First-principles data

Q: What does DFT-LDA give for HfZr2N (space group Cmc21)?
A: The volume is 16.9 Å³/atom.

Q: What does HSE06 hybrid DFT give for F6InNaRb2 (space group #87)?
A: The volume is 16.7 Å³/atom.